| Compound | Space group | Theory | Remark | Result |
|---|---|---|---|---|
| InAu₂Tm₂ | P4/mbm | DFT-r2SCAN | 4f moments left out | total magnetic moment per formula unit 0.00 Bohr magnetons |
| BiNa₅O₅ | C2/m | DFT-r2SCAN | - | net moment 0.00 μB/formula unit |
| PbFe₂Sr₃O₉ | P-3m1 | DFT-r2SCAN | another spin order may be lower | magnetic moment per formula unit 8.00 μB |
| TiPrN₂ | Pmmn | DFT-r2SCAN | 4f moments left out | total magnetic moment per formula unit 0.00 Bohr magnetons |
| HgNaI | P4/nmm | r²SCAN+rVV10 | - | total magnetic moment per formula unit 0.00 Bohr magnetons |
| La₂BaGeF₄ | R-3m | r²SCAN+rVV10 | - | total spin moment 0.00 μB per formula unit |
| Au₉Mn₂Mg | P4/mmm | DFT-r2SCAN | - | magnetic moment 0.00 μB/formula unit |
| Pb₂LiO₂Br | Pmmn | DFT-r2SCAN | - | magnetic moment per formula unit 0.00 μB |
| Ca₂SrH₆ | P-3m1 | r²SCAN+rVV10 | - | net magnetic moment 0.00 μB/formula unit |
| Sc₃B | Pmmm | DFT-r2SCAN | the magnetic order is undecided | magnetic moment per formula unit 0.39 μB |
| AgLiKSbS₄ | I-4 | r²SCAN+rVV10 | - | total spin moment 0.00 μB/formula unit |
| TiNb2C2 | C2/m | DFT-r2SCAN | - | net moment 0.00 μB/formula unit |
| L12 Pt3Fe | Pm-3m | DFT-PBEsol | not the ground state | magnetic moment 4.08 μB per formula unit |
| ReTiPb₂O₆ | P-1 | DFT-HSE06 | - | net moment 0.00 μB/formula unit |
| EuNi2Ga | P63/mmc | PBEsol+SOC | another spin order may be lower | net magnetisation 6.80 μB per formula unit |
| V₂AgLi₃F₁₂ | P1 | DFT-r2SCAN | another spin order may be lower | net moment per formula unit 2.00 μB |
| MoLiKCl₆ | F-43m | DFT-PBE | another spin order may be lower | total magnetic moment 2.00 μB/formula unit |
| Ir₃RhS₆ | P-1 | DFT-HSE06 | - | total spin moment 0.00 μB/formula unit |
| Ag₄Ni₃Co | R3m | DFT-PBEsol | another spin order may be lower | magnetic moment per formula unit 3.06 μB |
| PdCoSc₂ | P4/mmm | HISS | other calculations of this phase find no net moment | total spin moment 0.67 μB per formula unit |
| B20 CoSi | P2₁3 | DFT-PBE | - | total magnetic moment 0.00 μB/formula unit |
| CrBa₂KCl₈ | P-1 | r²SCAN+U+rVV10 | - | total magnetic moment 0.00 μB/formula unit |
| V6SnSi | Pm-3 | DFT-r2SCAN | the magnetic order is undecided | net magnetisation 1.39 μB per formula unit |
| ZnThAs₂ | P3m1 | DFT-HSE06 | - | magnetic moment 0.00 μB per formula unit |